According to BEEF-vdW, Cu2ZnGeSe4 (I-4) has a cell volume V (16 atoms) of 371.8 Å³ and a volume per atom of 23.24 Å³.
At the BEEF-vdW level, LiSr<sub>4</sub>B<sub>3</sub>N<sub>6</sub> (Im-3m) shows a cell volume V of 424.7 Å³ and a number of atoms in the cell of 28.
At the vdW-DF-cx level, K2NiF4-type Ba<sub>2</sub>RuO<sub>4</sub> shows a cell volume V (14 atoms) of 207.9 Å³.
According to r2SCAN+SOC, Ti<sub>2</sub>Sn (I4/mmm) has a cell volume V (6 atoms) of 109.3 Å³.
According to r²SCAN, Pb4Hg4S7Se (P3m1) has a cell volume V of 494.2 Å³ and a number of formula units Z of 1.
According to r2SCAN+rVV10, C<sub>13</sub>H<sub>9</sub>ClOS (P2<sub>1</sub>) has a cell volume V (50 atoms) of 537.5 Å³ and a volume per atom of 10.75 Å³.
At the r²SCAN level, SrGe4O9 (C2) shows a cell volume V (28 atoms) of 351.1 Å³ and a volume per atom of 12.54 Å³.
According to rev-vdW-DF2, MoSiGe (P3<sub>2</sub>12) has a cell volume V of 131.6 Å³, a number of atoms in the cell of 9 and a volume per atom of 14.62 Å³.
According to r2SCANh, CrNbO<sub>4</sub> (Pbcn) has a cell volume V of 251.8 Å³, a number of formula units Z of 4 and a volume per atom of 10.49 Å³.
According to GGA-PBEsol, Sr<sub>4</sub>Ag<sub>2</sub>Cu<sub>2</sub>Bi<sub>3</sub>As (Imm2) has a cell volume V of 644.6 Å³ and a number of atoms in the cell of 24.
According to r2SCAN+rVV10, chalcopyrite BeSnN<sub>2</sub> has a cell volume V of 175.0 Å³ and a number of formula units Z of 4.
According to PET-OMAD-S (machine-learned potential), W2NiB2 (Immm) has a cell volume V of 101.8 Å³ and a number of formula units Z of 2.
At the r²SCAN level, Zr<sub>3</sub>CuPd<sub>2</sub>Al<sub>3</sub> (P-62m) shows a cell volume V (Z = 1) of 155.9 Å³.
According to r²SCAN, Y3Ru2Ga4 (C2/m) has a cell volume V (18 atoms) of 358.2 Å³.
According to PET-OMat-S (machine-learned potential), BiInS<sub>2</sub>Te (Imm2) has a cell volume V of 776.5 Å³ and a number of atoms in the cell of 20.
According to HSE, MgBe<sub>2</sub>O<sub>3</sub> (Cmc2<sub>1</sub>) has a cell volume V (24 atoms) of 195.1 Å³.